Al3 Pt1 Rh1 Ru1 [P4mm] was studied in PBEsol, where its lowest zone-centre optic mode frequency (negative when imaginary) equals 92.51 cm⁻¹, its phonon contribution to the basal-plane electrical resistivity at 300 K equals 9.974 micro-ohm cm, its phonon-induced electrical resistivity in the c direction at 300 K equals 7.497 micro-ohm cm, its electron-phonon coupling constant λ equals 0.227 and its electron mean free path λ (300 K) equals 37.66 nm.

Within PBEsol, Al1 As4 Ga2 In1 [P-4m2] is found to have a lowest zone-centre optic mode frequency (negative when imaginary) of 50.82 cm⁻¹, a lattice thermal conductivity at 300 K, averaged over x, y and z of 16.36 W/m·K, a κL (⊥ c, 300 K) of 18.81 W/m·K, a κph ∥ c at 300 K of 11.44 W/m·K and an average lattice thermal conductivity of the isotopically pure crystal at 300 K of 16.48 W/m·K.

Within MACE-MPA-0 (machine-learned potential), CrCo2NiB4 [Pm] is found to have a lowest zone-centre optic mode frequency (negative when imaginary) of 143.2 cm⁻¹.

LiPt [P-6m2] was studied in PBE, where its lowest zone-centre optic mode frequency (negative when imaginary) equals 198.2 cm⁻¹.

Ga1 Pb1 Y1 [F-43m] was studied in LDA, where its lowest zone-centre optic mode frequency (negative when imaginary) equals 105.1 cm⁻¹.

Within PBEsol, S4 Ta1 Tl3 [I-43m] is found to have a lowest zone-centre optic mode frequency (negative when imaginary) of 28.48 cm⁻¹.

C1 Hf2 N2 Zr1 [P-3m1] was studied in r2SCAN, where its lowest zone-centre optic mode frequency (negative when imaginary) equals 117.0 cm⁻¹.

Within PBEsol, Be2 Ge1 [Fm-3m] is found to have a lowest zone-centre optic mode frequency (negative when imaginary) of 371.8 cm⁻¹.

Within PBEsol, Ca1 Li2 O4 Pb1 [I-42m] is found to have a lowest zone-centre optic mode frequency (negative when imaginary) of 174.8 cm⁻¹, a mean high-frequency relative permittivity of 4.658 and an orientationally averaged refractive index in the long-wavelength limit of 2.158.

Cs2TeI6 [Fm-3m] (at 1 GPa) was studied in r2SCAN, where its lowest zone-centre optic mode frequency (negative when imaginary) equals 16.68 cm⁻¹.

Within PET-OMAD-S (machine-learned potential), Ge1 Pt6 Si2 [P-6] is found to have a lowest zone-centre optic mode frequency (negative when imaginary) of 25.65 cm⁻¹.

Al2Pt [I4/mmm] was studied in PBEsol, where its lowest zone-centre optic mode frequency (negative when imaginary) equals 157.9 cm⁻¹.

Within PBEsol, B2 CoAl [Pm-3m] (+0.75% uniaxial strain along [110]) is found to have a lowest zone-centre optic mode frequency (negative when imaginary) of 331.8 cm⁻¹, an electron-phonon coupling constant λ of 0.064 and an electron mean free path λ (300 K) of 62.97 nm.

AlB2-type yttrium diboride was studied in MACE-MPA-0 (machine-learned potential), where its lowest zone-centre optic mode frequency (negative when imaginary) equals 324.0 cm⁻¹.

luzonite-type In3GaAs4 [P-43m] was studied in PET-OMAD-S (machine-learned potential), where its lowest zone-centre optic mode frequency (negative when imaginary) equals 49.15 cm⁻¹.

Within PBEsol, In1 O6 Sr2 Ta1 [I4/m] is found to have a lowest zone-centre optic mode frequency (negative when imaginary) of -79.22 cm⁻¹.